tetragonal V3PdAg in I4mm was studied in r²SCAN, where its largest spin moment within a sphere equals 1.55 μB.